| Compound | Symmetry | Functional | Result |
|---|---|---|---|
| TaVW2 | Pmmm | optB88-vdW | unit cell volume 63.56 Å³; number of atoms in the cell 4; volume per atom 15.89 Å³ |
| Li5PdSb2 | Pn-3m | DFT-r2SCAN | unit cell volume 266.7 Å³; number of formula units Z 2 |
| Pb5Se4Te | R3m | r²SCANh+SOC | unit cell volume (hexagonal axes) 1191 Å³; number of formula units Z 3 |
| HfNi4Al3 | P4/mmm | DFT-PBEsol | unit cell volume 102.3 Å³; number of atoms in the cell 8 |
| TbZrVO6 | P2/c | DFT-r2SCAN | unit cell volume 865.4 Å³; number of atoms in the cell 72 |
| LiOs2Be7Si2 | P3m1 | DFT-PBEsol | unit cell volume (Z = 1) 113.4 Å³ |
| Y2P4O13 | C2/c | DFT-r2SCAN | unit cell volume 1108 Å³; number of atoms in the cell 76 |
| SrCo3B | Imma | DFT-r2SCAN | unit cell volume 299.0 Å³; number of formula units Z 4 |
| Na4TlCu3F12 | Im-3 | r²SCAN+U | unit cell volume 526.8 Å³; number of atoms in the cell 40; volume per atom 13.17 Å³ |
| manganese aluminum (MnAl) | Pm-3m | optPBE-vdW | unit cell volume (Z = 1) 25.59 Å³ |
| alpha-germanium telluride | R3m | PET-OMAD-S (machine-learned potential) | unit cell volume (hexagonal axes, 6 atoms) 156.6 Å³ |
| Li3CrH5 | Cm | DFT-r2SCAN | unit cell volume 161.8 Å³; number of formula units Z 2 |
| ordered ZnS0.5Se0.5 | P3m1 | DFT-PBE | unit cell volume 174.9 Å³; number of atoms in the cell 8 |
| La2Ag12Al5 | R-3m | DFT-r2SCAN | unit cell volume (hexagonal axes) 1084 Å³; number of formula units Z 3 |
| Sn2Ge8SeS5Te4 | Amm2 | DFT-r2SCAN | unit cell volume 990.6 Å³; number of formula units Z 2 |
| ZnIn2SnO6 | R3 | DFT-HSE06 | unit cell volume (hexagonal axes, 30 atoms) 360.9 Å³; volume per atom 12.03 Å³ |
| ordered Sn0.125Si0.875 | Cmm2 | GFN1-xTB (tight binding) | unit cell volume (16 atoms) 388.3 Å³; volume per atom 24.27 Å³ |
| Pr2CoScO6 | P21/c | DFT-r2SCAN | unit cell volume (Z = 2) 237.6 Å³; volume per atom 11.88 Å³ |
| Rh2PtAl | P4/mmm | N12 | unit cell volume 55.84 Å³; number of atoms in the cell 4; volume per atom 13.96 Å³ |
| Ti3Cu2 | I4/mmm | rVV10 | unit cell volume 151.2 Å³; number of formula units Z 2 |
| TaNbP2 | Imm2 | DFT-PBEsol | unit cell volume 124.3 Å³; number of formula units Z 2 |
| zirconium diselenide (ZrSe2) | Cmcm | r²SCAN+rVV10 | unit cell volume (24 atoms) 643.2 Å³; volume per atom 26.80 Å³ |
| Na2FeS2 | Ibam | DFT-r2SCAN | unit cell volume 406.6 Å³; number of formula units Z 4 |
| ScRuSn2 | Pnma | DFT-r2SCAN | unit cell volume 326.9 Å³; number of atoms in the cell 16 |